Within rev-vdW-DF2, LiGeCl₃ (P6₃, No. 173) is found to have a volume of the unit cell (10 atoms) of 231.6 Å³.
Within r2SCAN, BaAlCuTe2Se (Cmc21) is found to have a volume of the unit cell (24 atoms) of 669.4 Å³.
Within TM, intermetallic ScPd₂Ag (P4/mmm, No. 123) is found to have a cell volume of 64.31 Å³ and a number of formula units Z of 1.
Ga4SbAsP2 (I-4) was studied in r2SCAN+rVV10, where its conventional cell volume equals 360.6 Å³ and its number of atoms in the cell equals 16.
the aluminum tin sulfide Al₂SnS₄ (I422, No. 97) was studied in r2SCAN, where its unit cell volume (14 atoms) equals 317.0 Å³.
the gadolinium indium nitride Gd₃InN (Pm-3m, No. 221) was studied in r2SCAN, where its conventional cell volume equals 115.9 Å³ and its number of atoms in the cell equals 5.
GaAl₂PAs₂ (Cm, No. 8) was studied in BLYP+D3, where its conventional cell volume (Z = 2) equals 277.7 Å³.
stannite Cu₂ZnGeSe₄ was studied in r2SCANh, where its unit cell volume equals 347.5 Å³ and its number of atoms in the cell equals 16.
Within r2SCAN, W4Mo3 (I4/mmm) is found to have a volume of the conventional unit cell of 221.8 Å³ and a number of atoms in the cell of 14.
Mg5NbO6 (C2/m) was studied in MACE-MPA-0 (machine-learned potential), where its unit cell volume equals 244.2 Å³, its number of atoms in the cell equals 24 and its volume per atom equals 10.18 Å³.
Within SevenNet-l3i5 (machine-learned potential), intermetallic Zr₂Ni₂Li (P4/mbm, No. 127) is found to have a volume of the unit cell (10 atoms) of 167.0 Å³.
Within PBEsol, intermetallic NbMo₃Al₄ (Pm, No. 6) is found to have a unit cell volume (Z = 1) of 122.7 Å³.
Within PET-MAD-S 1.6 (machine-learned potential), Hf3ZrSe6 (R-3) is found to have a unit cell volume (hexagonal axes) of 700.0 Å³ and a number of formula units Z of 3.
Within r2SCAN+U, the manganese fluoride MnF₃ (P312, No. 149) is found to have a unit cell volume (8 atoms) of 95.28 Å³.
KNb(PO₄)₂ (C2/m, No. 12) was studied in r2SCAN, where its unit cell volume equals 360.2 Å³ and its number of atoms in the cell equals 24.
Within r2SCAN, SrAg2GaSn (Imm2) is found to have a unit cell volume (10 atoms) of 235.2 Å³ and a volume per atom of 23.52 Å³.